DFT results

1. SrDy₂O₄ (space group Pnma, No. 62): PBE0 formation energy -3.47 eV/atom
2. Ba₇O₆ (space group R3̄, No. 148): r2SCAN+rVV10 formation energy -2.57 eV/atom
3. Na₂TlInI₄ (space group P2/m, No. 10): r2SCAN formation energy -1.16 eV/atom
4. Y₃NiGa₂Al₃ (space group P6̄2m, No. 189): r2SCAN formation energy -0.74 eV/atom
5. EuCuSeF (space group P4/nmm, No. 129): r2SCAN (remark: doubtful: it includes the strain energy of another functional's geometry) formation energy -2.21 eV/atom
6. Rb₂FeI₄ (space group P2₁, No. 4): r2SCAN+U+rVV10 formation energy -1.17 eV/atom
7. ZnBe₅N₄ (space group P3m1, No. 156): r2SCAN formation energy -0.96 eV/atom
8. Cd₂CuZnO₄ (space group P4̄2m, No. 111): HSE06 formation energy -0.98 eV/atom
9. LiCdAs (space group P6₃mc, No. 186): MS-B86bl formation energy -0.43 eV/atom
10. LaNiAs (space group P6̄m2, No. 187): r2SCAN formation energy -1.17 eV/atom
11. BaErMn2O5 (space group P4/nmm): r2SCAN+U formation energy -2.85 eV/atom
12. Cu₂Ga₂Te₃Se (space group C2, No. 5): r2SCAN+rVV10 formation energy -0.37 eV/atom
13. BaSrZnBi2 (space group Cmc21): MACE-MPA-0 (machine-learned potential) formation energy -0.71 eV/atom
14. CuCd₂GaSe₂S₂ (space group Cm, No. 8): r2SCAN+rVV10 formation energy -0.59 eV/atom
15. CoNi₂Al₈ (space group P1̄, No. 2): HSE06 formation energy -0.29 eV/atom
16. CaTl₂Bi₂ (space group Cmcm, No. 63): r2SCAN (remark: doubtful: it relaxed to a cell whose proportions differ from the given one's by over 8%) formation energy -0.33 eV/atom